| crystal | space group | case | method | remark | best power factor with holes, as a mean over directions, by a model fitted to full matrix elements [μW/(cm K²)] |
|---|---|---|---|---|---|
| AgAl3As2Se2 | P-4m2 | - | a model fitted to full electron-phonon transport (PBEsol, on bands fitted to HSE06's, with spin-orbit coupling) | - | 8.4 |
| Ba2AuBi | Fm-3m | carriers: holes | a model fitted to full electron-phonon transport (PBEsol, on bands fitted to HSE06's, with spin-orbit coupling) | not converged | 32 |